{"compound": "palladium gallium sulfide (PdGa₂S₄)", "space_group": "No. 74", "method": "r²SCAN+rVV10", "ρ_calc [g cm⁻³]": 4.74, "decomposition energy (negative if stable) [meV per atom]": 142, "cohesive energy [eV/atom]": 3.83}
{"compound": "Dion–Jacobson layered perovskite Ba₂CsO₁₀Ta₃", "method": "DFT (r2SCAN)", "ρ_calc [g cm⁻³]": 7.39, "decomposition energy (negative if stable) [meV per atom]": -4, "cohesive energy [eV/atom]": 6.74}